Simulation summary

MoSe2 on GeSe
functional: r2SCAN+rVV10 with HSE06 band edges
remark: this method failed a lab check: barrier for holes
hole barrier from the lower sheet into the upper: 0.577 eV